Computed values

| Compound | Space group | Functional | Result |
|---|---|---|---|
| hexagonal YSH | P6̄m2, #187 | PET-OMat-S (machine-learned potential) | cell volume 45.60 Å³; number of atoms in the cell 3 |
| cubic Ru₂TaGd | Fm3̄m, #225 | DFT (r2SCAN) | cell volume (16 atoms) 279.4 Å³ |
| monoclinic Hf₂SnS₂Se₄ | C2, #5 | HSE06+D3(BJ) | cell volume 424.1 Å³; number of formula units Z 2 |
| triclinic C₆H₉ClN₂ | P1̄, #2 | r2SCAN+rVV10 | cell volume (36 atoms) 337.0 Å³ |
| monoclinic RuFe₂I₈ | C2/m, #12 | r2SCAN+U+rVV10 | cell volume (22 atoms) 788.9 Å³ |
| hexagonal Nb₂SiC | P6₃/mmc, #194 | DFT (r2SCAN) | cell volume 111.3 Å³; number of formula units Z 2 |
| monoclinic Ni₇Hf₃P₄ | C2/m, #12 | DFT (r2SCAN) | cell volume (Z = 2) 352.0 Å³ |
| orthorhombic Sn₂AlGaBa₃ | Imm2, #44 | hybrid DFT (HSE06) | cell volume 497.3 Å³; number of atoms in the cell 14 |